Calculated properties

C₄H₆NiO₆ (P2₁/c, no. 14) by r2SCAN+U+rVV10 shifted to the HSE06 gap => direct optical absorption onset E_onset at 1 μm⁻¹ 5.84 eV, theoretical excess of the optical onset over the energy gap 0.09 eV, direct optical absorption onset E_onset at 10 μm⁻¹ 5.89 eV, direct-transition absorption coefficient α(589 nm) 0.00 per μm, theoretical maximum power conversion efficiency of a 0.5 μm thick solar cell from direct absorption 0.0 %
CaAuIn₆ (P4/mmm, no. 123) by r2SCAN => unscreened Drude ħω_p 5.08 eV, minimum Drude plasma frequency over polarization directions 4.44 eV, lowest plasmon excitation energy 10.90 eV, localised surface plasmon Q factor (−ε_1/ε_2) for 633 nm light 0.40, percentage of solar radiation absorbed by an opaque slab 31 %, visible light transmittance of a 10 nm film 13 %
Zr6Rh5Pt (Immm) by r2SCAN => ρλ along the worst axis 14.7 ×10⁻¹⁶ Ω m²
CaCo₄Sn₂Ge₄ (I4̄2m, no. 121) by r2SCAN => ρλ along the worst axis 44.3 ×10⁻¹⁶ Ω m²
NaLiMgGe (F4̄3m, no. 216) by r2SCAN => ΔE_hull 51 meV/atom, E_coh 2.32 eV atom⁻¹, density 2.85 g/cm³
AgMg₂AlSe₄ (I4̄2m, no. 121), N replacing Se (N_Se) by r2SCAN+rVV10 with HSE06 band edges (remark: further charges may be stable) => number of unpaired electrons in the 0 charge state 1, number of unpaired electrons in the -1 charge state 0.00
La₂BeSiN (P2₁/m, no. 11) by r2SCAN => unscreened Drude ħω_p 2.30 eV, minimum Drude plasma frequency over polarization directions 1.36 eV, lowest plasmon excitation energy 12.84 eV, percentage of solar radiation absorbed by an opaque slab 59 %, visible light transmittance of a 10 nm film 41 %, hyperbolic window width 0.00 eV
GaAlS₃ (Cc, no. 9) by HSE06 => theoretical band gap 3.4 eV
La₁₁Ni₄Ge₆ (C2/m, no. 12) by r2SCAN => colour parameter L* 76, redness (a*) -1, color parameter b* 2, CIELAB chroma C* 2
TlCuIrBr₆ (C2, no. 5) by r2SCAN+rVV10 => ΔE_hull 59 meV/atom, E_coh 3.02 eV atom⁻¹, density 5.87 g/cm³, ΔH_f (incl. SOC) -0.448 eV atom⁻¹
MgF₂ (Pa3̄, no. 205), O replacing F (O_F) by r2SCAN, against HSE06's band edges => defect PL peak position 2.17 eV, classical carrier capture barrier ΔE_b 0.45 eV
CaC2 (C2/m) by r2SCAN => m*_DOS (electrons) 0.57 mₑ, effective density of states for electrons at T = 300 K 1.1e+19 cm^-3, CB1–CB2 separation 4.50 eV, effective hole mass 2.7 mₑ, density of states effective mass of holes 4.1 mₑ, valence band effective density of states N_v at 300 K 2.1e+20 cm^-3
Sc₂IrGe (P2₁/m, no. 11) by r2SCAN => DOS at the Fermi level 0.49 per eV per atom
Ca₂NiTaO₆ (P2₁/m, no. 11) by r2SCAN+U => electric field gradient (EFG) V_zz at nickel nuclei 4.06 ×10²¹ V/m², Ni-site field-gradient asymmetry parameter 0.22, Ni quadrupolar coupling magnitude 15.9 MHz, Ni NQR frequency ν_NQR (highest line) 8.01 MHz, electric field gradient (EFG) V_zz at tantalum nuclei 9.53 ×10²¹ V/m², Ta-site field-gradient asymmetry parameter 0.60
ZrMnGa (Amm2, no. 38) by r2SCAN => mean Zr Bader volume 16.5 Å3, mean Mn Bader volume 15.8 Å3, mean Ga Bader volume 18.6 Å3
Mg₆ZnO₇ (R3̄m, no. 166), at 8 GPa by PET-OMat-S (machine-learned potential) => V/N 9 Å³/atom
La₂NiRhO₆ (P2₁/c, no. 14), (103̄) face by r2SCAN => specific surface energy 1.4 J m-2
TaAl3 (I4/mmm) by r2SCAN => ρλ along the worst axis 25.6 ×10⁻¹⁶ Ω m²
ordered CaSe₀.₂S₀.₈ (C2/m, no. 12) by r2SCAN => Fröhlich α (holes) 1.85, binding energy of the hole polaron 78 meV, hole polaron effective mass 0.96 mₑ, mean energy of the longitudinal polar phonons 41 meV
Ba₃Al₂Ge₂ (Immm, no. 71), (100) face, 10.8 Å film by PBEsol => N(E) within ~0.2 eV of E_F 0.969 states/eV per atom
γ-ZrNiH₃ by r2SCAN+SOC (remark: The undoped crystal's own electrons and holes change the coefficient by 10 μV/K or more up to 10²¹ per cm³ at 300 K, up to 10²¹ at 600 K and up to 10²¹ at 900 K, and the second set's often at heavier doping and lower temperature too. Those values hang on the overlap, and on giving electrons and holes the same relaxation time. r2SCAN can close a real gap) => undoped thermopower at 300 K with ∇T along c 0 uV/K, undoped thermopower at 600 K with ∇T along c 1 uV/K, undoped thermopower at 900 K with ∇T along c 2 uV/K
Hf₃RuOs₂ (P3̄m1, no. 164) by r2SCAN => density 16.61 g/cm³, energy relative to the most stable decomposition products -1 meV/atom, E_coh 7.77 eV atom⁻¹, DOS at E_F 0.14 per eV per atom
Cd₄Al₆MoO₁₆ (I4̄3m, no. 217) by r2SCAN => powder SHG coefficient 0.55 pm/V, maximum second-order NLO coefficient d for co-polarized fundamental and SH waves 0.75 pm/V, optical index n 1.725, Miller's delta 0.071 pm/V
NbW (Cmmm) by Eliashberg theory (on r2SCAN's linear response, with PBEsol's spin-orbit correction) => linear specific heat coefficient γ_el (r2SCAN, incl. any SOC correction) 3.33 mJ/(mol K²), anisotropic Eliashberg T_c (r2SCAN, with any spin-orbit correction) 0.0 K, r2SCAN electron-phonon coupling constant λ including any spin-orbit correction 0.29, isotropic Eliashberg T_c (r2SCAN, SOC-corrected where applicable) 0.0 K, λ_ep⟨(ħω)²⟩ 140 meV², α²F-weighted log-average phonon energy from r2SCAN, including any correction for SOC 19.1 meV
CsBeP (P4/nmm, no. 129) by r2SCAN+rVV10 => mean imaginary part of the interband dielectric function from 800 to 2500 nm 3.6
LiSi₂N₃ (Cmc2₁, no. 36), Fe replacing Li (Fe_Li) by r2SCAN with HSE06 band edges => FWHM at 300 K of the luminescence from hole capture by a centre of charge 0 0.58 eV
NaSrSCl (R3m, no. 160) by r2SCAN => V/N 26 Å³/atom
PdNiP (P-62m) by r2SCAN => lowest zone-center optical phonon frequency (negative if imaginary) 90.50 cm-1
Cu₂V₂O₇ (Fdd2, no. 43), Cu 2p3/2 core-level photoemission by HSE06 => VBM-referenced binding energy (BE) 928.93 eV
LaCu₃S₃ (R3̄, no. 148) by r2SCAN => shortest Cu–S distance 2.33 Å, shortest La–S distance 2.88 Å
amorphous Co69P24Mo7 by r2SCAN (remark: a learned potential made the glass) => phonon heat capacity C_v(500 K) in the harmonic approximation 0.436 J/(g K), phonon heat capacity C_v(600 K) in the harmonic approximation 0.442 J/(g K)
SiCl4 (I-42m) by rVV10 => lowest zone-center optical phonon frequency (negative if imaginary) 62.00 cm-1